Computed values

orthorhombic MnBiAg₂S₄ (space group Pmn2₁) | DFT (r2SCAN) | band centre from the Fermi level (filled shells, Mn 3d): -2.89 eV | electrons per atom (filled shells, S 3p): 4.8 | band centre from the Fermi level (filled shells, S 3p): -3.14 eV
NbMnFe4 (space group F-43m) | r2SCAN+SOC | orbital moments (spins along a, Nb): -0.018 μB | orbital moments (spins along a, Mn): -0.003 μB | orbital moments (spins along a, Fe): 0.034 μB
Fm3̄m LiF (100) on a P4₂/nmc ZrO₂ (001) substrate, lattice match 2 | r2SCAN+rVV10 with HSE06 band edges | valence offset (film less substrate): -1.48 eV | conduction offset (film less substrate): 4.68 eV
triclinic C₄H₇CdN₃O₆S (space group P1̄) | r2SCAN+rVV10 | electrons per atom (filled shells, N 2p): 3.5 | band centre from the valence band top (filled shells, N 2p): -6.03 eV | electrons per atom (filled shells, H 1s): 0.4 | band centre from the valence band top (filled shells, H 1s): -7.91 eV | electrons per atom (filled shells, S 3p): 4.5 | band centre from the valence band top (filled shells, S 3p): -1.57 eV